Computed values

Fe4Zn [I4/m] was studied in r²SCAN, where its E_above_hull equals 31 meV per atom, its cohesive energy (E_coh) equals 4.00 eV atom⁻¹, its total DOS at the Fermi energy equals 0.57 per eV per atom, its band value of the electronic specific heat coefficient equals 6.75 mJ/(mol K²) and its ρ equals 7.90 g/cc.
HfRhIrPt [Pmmm] was studied in r²SCAN, where its E_above_hull equals 10 meV per atom, its cohesive energy (E_coh) equals 7.10 eV atom⁻¹, its total DOS at the Fermi energy equals 0.47 per eV per atom, its band value of the electronic specific heat coefficient equals 4.44 mJ/(mol K²), its ρ equals 18.02 g/cc and its SOC-corrected formation energy equals -0.946 eV atom⁻¹.
Ba2Ga3Bi2 [C2/m] was studied in r²SCAN+rVV10, where its E_above_hull equals 88 meV per atom, its cohesive energy (E_coh) equals 3.29 eV atom⁻¹, its total DOS at the Fermi energy equals 0.32 per eV per atom, its band value of the electronic specific heat coefficient equals 5.32 mJ/(mol K²), its ρ equals 6.88 g/cc and its SOC-corrected formation energy equals -0.614 eV atom⁻¹.
Within r²SCAN, FePd6Au2 [C2/m] is found to have an E_above_hull of 19 meV per atom, a cohesive energy (E_coh) of 4.12 eV atom⁻¹, a total DOS at the Fermi energy of 0.56 per eV per atom, a band value of the electronic specific heat coefficient of 11.88 mJ/(mol K²), a ρ of 13.17 g/cc and a SOC-corrected formation energy of -0.119 eV atom⁻¹.